Simulation summary

At the mBEEF level, Fe2Ni9Pb (space group P4/mmm) (remark: doubtful: it includes the strain energy of another functional's geometry) shows a formation energy per atom of -0.04 eV/atom. According to BEEF-vdW, hexagonal ZrHfSe<sub>2</sub>Te<sub>2</sub> (space group P-6m2) has a formation energy per atom of -0.92 eV/atom. According to HSE06, tetragonal AlGaIr<sub>4</sub>Mn<sub>2</sub> (space group P4/mmm) (remark: doubtful: it includes the strain energy of another functional's geometry) has a formation energy per atom of -0.68 eV/atom. According to r2SCAN+rVV10, tetragonal Bi<sub>3</sub>Pd<sub>4</sub>Ba<sub>2</sub>As (space group P-4m2) has a formation energy per atom of -0.71 eV/atom. At the r²SCAN level, orthorhombic Bi<sub>2</sub>CaSe<sub>4</sub> (space group Pnma) shows a formation energy per atom of -0.92 eV/atom. At the OFR2 level, orthorhombic Ru<sub>2</sub>W<sub>2</sub>NbTa<sub>3</sub> (space group Pmm2) (remark: doubtful: it includes the strain energy of another functional's geometry) shows a formation energy per atom of -0.26 eV/atom. At the SevenNet-l3i5 (machine-learned potential) level, InBiSb2O6 (space group Pc) shows a formation energy per atom of -1.31 eV/atom. According to RPA@r2SCAN, orthorhombic Pt<sub>2</sub>Mo (space group Immm) has a formation energy per atom of -0.40 eV/atom. At the r²SCAN level, Sr3Rh8B6 (space group Fmmm) shows a formation energy per atom of -0.63 eV/atom. At the SCAN level, Ga2Al3N3P2 (space group R3m) (remark: doubtful: it includes the strain energy of another functional's geometry) shows a formation energy per atom of -0.70 eV/atom. At the r2SCAN+rVV10 level, trigonal EuSr<sub>2</sub>Se<sub>3</sub> (space group P-3m1) shows a formation energy per atom of -2.37 eV/atom. At the MS2 level, LaRhO3 (space group Pnma) shows a formation energy per atom of -2.33 eV/atom. At the HSE06 level, hexagonal Cu<sub>4</sub>Mn<sub>3</sub>Ge<sub>2</sub> (space group P-62m) (remark: doubtful: it includes the strain energy of another functional's geometry) shows a formation energy per atom of -0.03 eV/atom. According to HSE06, Zr3Te2Se (space group R32) has a formation energy per atom of -1.21 eV/atom. At the r²SCAN level, monoclinic HgCsF<sub>6</sub> (space group C2/m) shows a formation energy per atom of -1.43 eV/atom. According to r²SCAN, orthorhombic AlZn<sub>2</sub>Cu<sub>7</sub> (space group Cmmm) has a formation energy per atom of -0.13 eV/atom. At the MACE-MPA-0 (machine-learned potential) level, rhombohedral ZnSrAsH (space group R-3m) shows a formation energy per atom of -0.72 eV/atom. According to r2SCAN+SOC, tetragonal GaAu<sub>2</sub>La<sub>2</sub> (space group P4/mbm) (remark: doubtful: it includes the strain energy of another functional's geometry) has a formation energy per atom of -0.82 eV/atom. At the r2SCAN+SOC level, monoclinic La<sub>4</sub>SbAs<sub>2</sub>Te (space group P2/m) shows a formation energy per atom of -1.81 eV/atom. At the r2SCAN+rVV10 level, tetragonal AlIn<sub>10</sub>CdHf<sub>4</sub> (space group P4mm) shows a formation energy per atom of -0.18 eV/atom. At the r2SCAN+SOC level, orthorhombic ordered Sn<sub>0.5</sub>Ge<sub>0.5</sub> (space group Imm2) (remark: doubtful: it includes the strain energy of another functional's geometry) shows a formation energy per atom of 0.03 eV/atom. At the r2SCAN+U level, a randomly mixed alloy of LuNi<sub>0.75</sub>Fe<sub>0.25</sub>O<sub>3</sub> (space group Pnma) shows a formation energy per atom of -2.56 eV/atom. According to LDA, Sn2GeSSe5 (space group P3m1) has a formation energy per atom of -0.28 eV/atom. At the r2SCAN+rVV10 level, Cs2NaTlSb2 (space group Ibam) shows a formation energy per atom of -0.54 eV/atom.